DFT-HSE06 gives MnS<sub>6</sub>Br<sub>2</sub> (C2/m) a computed band gap E<sub>g</sub> of 2.82 eV. r2SCAN shifted to the HSE06 gap gives PuBi<sub>2</sub>YO<sub>8</sub> (C2/m) a n(589 nm) at 43° from the a axis of 2.42, a refractive index (589 nm, 41° from c) of 2.63 and a refractive index n along [010] at λ = 589 nm of 2.93. DFT-HSE06 predicts that a Ce dopant on a Cd site in Cd<sub>2</sub>Si<sub>2</sub>AsP<sub>3</sub> (C2) has a (0/+) level relative to the valence band maximum of 1.85 eV and a (0/+) level's depth below the conduction band minimum of 0.06 eV. DFT-r2SCAN predicts that Ga<sub>5</sub>PtY (P4/mmm) has a R at λ = 450 nm of 59 %, a R at λ = 550 nm of 60 %, a R at λ = 633 nm of 58 % and a R at λ = 650 nm of 58 %.